Computed values

With r2SCAN, we obtain for orthorhombic Ni1 P2 Rb2 in Pnma, No. 62 a unit cell volume (20 atoms) of 572.0 Å³ and a volume per atom of 28.60 Å³.
With r2SCAN, we obtain for RhHf7Zr8O32 in P1 a unit cell volume (Z = 1) of 541.4 Å³.